First-principles data

formula  space group  theory  longitudinal speed of sound in a polycrystal [km/s]  transverse speed of sound in a polycrystal [km/s]  elastic Debye temperature [K]
Al1 Pd3  Pm-3m  PET-OMAD-S (machine-learned potential)  4.894  2.210  306.2
Gd9ZnGa2  Cmmm  r²SCAN  3.240  1.829  197.6
Al2 Ga1 Mn1  I4/mmm  PBEsol  6.323  3.680  507.5
MgZnHg2O4  P-1  AM05  3.928  1.859  265.4